Simulation summary

L10 CdPd | r2SCAN | ρλ product along the least favorable axis: 14.6 ×10⁻¹⁶ Ω m²
Pt₃Sc₄ (R-3m) | r2SCAN | interband imaginary permittivity ε″ at 3 eV: 5.5 | interband imaginary permittivity ε″ at 5 eV: 14
SnCaS₂ (P2₁/m) | r2SCAN+rVV10 | electron effective mass: 0.22 m_0
AlAg₈Mg₂ (Immm) | r2SCAN | abs(CQ) for Al: 8.21 MHz | highest pure quadrupole resonance frequency of aluminum: 2.40 MHz